Ag3Cd2PuO6 (C2/m)
functional: r²SCAN+U
mean Bader atomic volume of silver: 22.6 Å³
mean Bader atomic volume of cadmium: 14.4 Å³
mean Bader atomic volume of plutonium: 14.8 Å³
mean Bader atomic volume of oxygen: 13.3 Å³